Simulation summary

Q: What does r2SCAN, Reuss's bound at 300 K give for Pd2Mn [#62]?
A: The Reuss bulk modulus at 300 K by r2SCAN is 144.4 GPa.